{"compound": "Ta3TeI7", "space_group": "P3m1", "method": "vdW-DF-cx", "total magnetic moment per formula unit [μB]": 0.00}
{"compound": "AuBO2", "space_group": "Pnma, No. 62", "method": "r²SCAN", "total magnetic moment per formula unit [μB]": 0.00}
{"compound": "aragonite CaCO3", "space_group": "Pnma", "method": "HSE06", "total magnetic moment per formula unit [μB]": 0.00}
{"compound": "CsCN (caesium cyanide)", "space_group": "R3m, No. 160", "method": "r2SCAN+rVV10", "total magnetic moment per formula unit [μB]": 0.00}
{"compound": "La2CdO2Se2", "space_group": "P4_2/nmc, No. 137", "method": "r2SCAN+rVV10", "total magnetic moment per formula unit [μB]": 0.00}
{"compound": "Si(OH)F3", "space_group": "Pc", "method": "r2SCAN+rVV10", "total magnetic moment per formula unit [μB]": 0.00}
{"compound": "KHgTl", "space_group": "P63/mmc", "method": "r²SCAN", "total magnetic moment per formula unit [μB]": 0.00}
{"compound": "LaRhGe", "space_group": "P21/c", "method": "r²SCAN", "total magnetic moment per formula unit [μB]": 0.00}
{"compound": "Ti3Co4Zn", "space_group": "R-3m, No. 166", "method": "r2SCAN+rVV10", "total magnetic moment per formula unit [μB]": 2.01}
{"compound": "Sr2CaAlSi2", "space_group": "Ibam, No. 72", "method": "r²SCAN", "total magnetic moment per formula unit [μB]": 0.71}
{"compound": "IrSi3As3", "space_group": "Cm, No. 8", "method": "r2SCAN+rVV10", "total magnetic moment per formula unit [μB]": 0.00}
{"compound": "Bi4TeS2", "space_group": "R3m, No. 160", "method": "PBEsol", "total magnetic moment per formula unit [μB]": 0.00}